Compound & Symmetry & Method & Least principal strain coefficient in a field along the polar axis [pC/N] & Largest coupling of a shear thickness vibration [%] & Largest transverse coefficient e31,f of a clamped film [C/m²] & Largest harvesting figure e31,f²/ε [GPa] \\
\hline
Ga12BaO19 & P63mc, #186 & r²SCAN & -0.7 & 1.2 & 0.35 & 1.0 \\